DFT results

TmPb2SbO6 in C2/c was studied in r²SCAN (remark: 4f levels left out), where its ΔE_hull equals 18 meV atom⁻¹, its density equals 9.41 g/cm3 and its formation energy with SOC equals -2.049 eV per atom.
Ba2WCuO6 in I4/mmm (+2% biaxial strain in the (001) plane, other dimensions held) was studied in r²SCAN, where its maximum atom-resolved spin moment equals 0.690 Bohr magnetons, its strain energy Es equals 10.97 meV atom⁻¹ and its mean in-plane normal stress in the tension-positive convention equals 6.528 GPa.
Cu2CaSiSe3Te in Amm2 (Cm ordering, 41% unlike pairs) was studied in PET-MAD-S 1.6 (machine-learned potential), where its enthalpy of formation equals -0.72 eV per atom.
intermetallic Nb2Ni3Ru3 in Pmmm was studied in r²SCAN, where its wavelength of the reflectance dip equals 410 nm and its R at the reflectance dip equals 61 %.
Within HSE06+BSE, sodium hexafluorohafnate in Immm is found to have an exciton binding energy (lowest direct state) of 2.863 eV, an energy of the lowest optically active exciton of 6.329 eV and a 589 nm refractive index with excitonic contributions included of 1.534.
Within rVV10, Ge3Bi2SeTe5 in R3m is found to have a volume per atom of 31.4 Å³/atom.
A neutral vacancy on the Ru sublattice in ruthenium iridium oxide (RuIrO4) in I41md (24-atom host supercell, chemical potentials taken from the elemental phases) was studied in HSE06 (remark: doubtful: it includes the strain energy of another functional's geometry), where its defect formation enthalpy ΔHf equals 5.31 eV.
Nb5As3 in Pnma was studied in r²SCAN, where its partial DOS of Nb 4d states at EF per eV and Nb atom equals 0.74, its partial DOS of As 4s states at EF per eV and As atom equals 0.013 and its partial DOS of As 4p states at EF per eV and As atom equals 0.085.
hexagonal zirconium (0001) on a cubic YAg (111) substrate was studied in r2SCAN+rVV10, where its separation work equals 2.50 J m-2, its shortest film–substrate distance equals 2.76 Å and its contact potential equals 0.883 eV.
The (001) face of hafnium titanium nickel antimonide (HfTi2Ni4Sb4) in I-42m (half a layer of Ni termination above HfSb2) was studied in r²SCAN, where its vacuum work function equals 4.13 eV.
radium strontium telluride (RaSr2Te3) in P-3m1 was studied in r2SCAN+rVV10, where its Vzz at the Ra nucleus equals -6.81 ×10²¹ V/m², its η of the EFG at Ra equals 0.00, its Vzz at the Sr nucleus equals 0.55 ×10²¹ V/m², its η of the EFG at Sr equals 0.00, its abs(CQ) for Sr equals 4.02 MHz and its highest NQR transition frequency for Sr equals 0.670 MHz.
Within PBEsol, hR24-tungsten triboride is found to have a density of states within about 0.2 eV of the Fermi energy of 0.097 states/eV per atom, a Hill-averaged shear modulus GH of 247.2 GPa, an aggregate Young's modulus Y (VRH) of 582.0 GPa, a C11 of 651.7 GPa, a C12 of 109.2 GPa and a C13 of 179.6 GPa.
manganese cobalt germanide (Mn5Co6Ge) in P-3m1 was studied in r²SCAN, where its compression modulus equals 208 GPa.
thallium cadmium iron fluoride (Tl2CdFeF6) in Immm was studied in r2SCAN+U, where its maximum sphere-projected spin moment equals 3.48 Bohr magnetons.
Within r2SCAN+rVV10, C5H7FO4 in P21/c is found to have an E(VB) − E(VB−1) of 0.00 eV.
Within r2SCAN+U, bismuth nickel palladium oxide (Bi2NiPdO6) in P21/c is found to have a rigidity modulus of 59.4 GPa, an elastic modulus of 151 GPa, a Poisson's ratio σ of 0.27, a density of 9.20 g/cm3, an inverse volume compressibility of 110 GPa and a Ranganathan–Ostoja-Starzewski anisotropy index of 0.31.
Pd9Al2Cd in P-3m1 was studied in HISS, where its calculated bandgap energy equals 0.00 eV.
Within r²SCAN, intermetallic Sc3Zn in Imma is found to have a magnetic moment per atom of 0.18 μB/atom.
intermetallic Mg6AgIn5 in Cmmm was studied in r²SCAN, where its enthalpy of formation equals -0.13 eV per atom.
Within r2SCAN+rVV10, La5Si3Br in P63/mcm (remark: the crystal is unstable) is found to have an energy liberated by reaction with solid Al of 1.52 eV per Al atom.
Within r²SCAN, intermetallic LaMgPd2Ga in I-4m2 is found to have an interband contribution to ε2 at 0.5 eV of 93, an interband contribution to ε2 at 0.75 eV of 68, an interband contribution to ε2 at 1 eV of 39, an interband contribution to ε2 at 1.25 eV of 28, an interband contribution to ε2 at 1.5 eV of 15 and an interband contribution to ε2 at 2 eV of 10.
Within RPBE, C15 Ru2La in Fd-3m is found to have a cell parameter a of 7.767 Å. When it is measured, a = 7.704 Å (powder, 293 K, X-ray diffraction).
Within PBEsol, Au5Cu4Ge2Sb in P3m1 is found to have a density of 12.72 g/cm3, an average nearest-neighbor distance of 2.575 Å, a cell parameter a of 4.224 Å, a unit-cell parameter c of 12.73 Å and an average first-shell bond length around the Au site of 2.948 Å.
Within r2SCAN+U, FeCm2SbO7 in Imma is found to have a DOS effective mass md* of the conduction band of 1.7 m_e, an effective DOS Nc (T = 300 K) of 5.7e+19 cm^-3, an energy of the next same-spin conduction band above the lowest conduction band of 0.28 eV, an effective mass of holes of 2.5 m_e, an effective hole mass for density of states calculations of 4.7 m_e and an effective density of states in the valence band at 300 K of 2.6e+20 cm^-3.
Within r²SCAN, intermetallic Sc11Ni4Al9 in Cmmm is found to have a compression modulus of 92 GPa.
N-type conduction in zinc hexafluorogermanate in R-3 was studied in r2SCAN + spin-orbit coupling, where its thermoelectric power at 300 K and a carrier density of 1e+18 cm⁻³ equals -414 μV/K, its thermoelectric power at 300 K and a carrier density of 1e+19 cm⁻³ equals -222 μV/K and its thermoelectric power at 300 K and a carrier density of 1e+20 cm⁻³ equals -73 μV/K.
intermetallic Sr4Ag3Au5 in Pm was studied in r²SCAN, where its partial DOS of Sr 4d states at EF per eV and Sr atom equals 0.35, its partial DOS of Ag 4d states at EF per eV and Ag atom equals 0.025 and its partial DOS of Au 5d states at EF per eV and Au atom equals 0.038.
Within r2SCAN with HSE06 band edges, a vacancy on the Mg sublattice in CdMgSi2P4 in I-4 (under the most favorable growth conditions for the defect) is found to have a formation energy with the Fermi level at midgap of 2.13 eV.
Within PBEsol, spinel trinickel tetraselenide is found to have an enthalpy of formation of -0.35 eV per atom.
Within r²SCAN, Pd5Ag in Cmmm is found to have a reflectivity (450 nm) of 62 %, a reflectivity (550 nm) of 66 %, a reflectivity (633 nm) of 69 % and a reflectivity (650 nm) of 70 %.
Within r2SCAN with HSE06 band edges, P on the Al site in ordered Ga0.2Al0.8P in Imm2 (4d position, fractional coordinates 0, 0.4, 0) is found to have a zero-phonon line for hole capture in charge state +1 of 1.27 eV, a relaxation energy E_rel (hole capture, initial charge +1) of 0.25 eV, a mean energy of the phonons coupled to hole capture by a centre of charge +1 of 40 meV, a lower-bound estimate of the Huang–Rhys parameter S for hole trapping in charge state +1 of 6.4, a classical barrier for nonradiative hole capture in charge state +1 of 1.03 eV and a PL peak position for radiative hole capture by the +1 charge state of 1.02 eV.
Within r2SCAN+rVV10, amorphous Ta71Zr29 oxide (remark: a learned potential made the glass) is found to have a harmonic cV at 100 K of 0.137 kJ/(kg K), a harmonic cV at 150 K of 0.203 kJ/(kg K), a harmonic cV at 200 K of 0.255 kJ/(kg K), a harmonic cV at 250 K of 0.293 kJ/(kg K), a harmonic cV at 300 K of 0.322 kJ/(kg K) and a harmonic cV at 400 K of 0.361 kJ/(kg K).